Calculated properties

BaPb2F6 (P-62c) / HSEsol / conventional cell volume: 284.0 Å³ / number of formula units Z: 2 / volume per atom: 15.78 Å³
NaLiSO (P3m1, no. 156) / DFT-PBE / volume of the conventional unit cell (8 atoms): 136.9 Å³
gold nickel vanadium fluoride (AuNiVF6) (P4_2nm, no. 102) / PBE+U / unit cell volume (18 atoms): 249.1 Å³
Cs2Cd2AsI3 (P-4m2) / r2SCAN+rVV10 / volume of the unit cell (Z = 1): 317.5 Å³
PbGeSi14C4 (P1, no. 1) / DFT-r2SCAN / unit cell volume: 334.4 Å³ / number of atoms in the cell: 20 / volume per atom: 16.72 Å³
HfTi3P4 (Pm-3m) / DFT-r2SCAN / cell volume V: 129.7 Å³ / number of formula units Z: 1
Pd-Ir-Sn compound PdIr6Sn4 (P3m1, no. 156) / DFT-PBEsol / unit cell volume: 186.8 Å³ / number of atoms in the cell: 11 / volume per atom: 16.98 Å³
Ge2Bi2Se2Te3 (Cm, no. 8) / DFT-PBEsol / unit-cell volume (Z = 2): 526.8 Å³
Li2H4O2BrI (Pmm2, no. 25) / MACE-MPA-0 (machine-learned potential) / unit-cell volume (10 atoms): 149.0 Å³
W-Ru-Co compound W2RuCo3 (R-3m, no. 166) / PET-OMat-S (machine-learned potential) / volume of the unit cell (hexagonal axes): 229.9 Å³ / number of atoms in the cell: 18 / volume per atom: 12.77 Å³
Na2S2O7 (C2, no. 5) / DFT-PBEsol / cell volume V: 301.4 Å³ / number of formula units Z: 2
wurtzite CuCl / PBE+D3(BJ) / unit cell volume (4 atoms): 77.61 Å³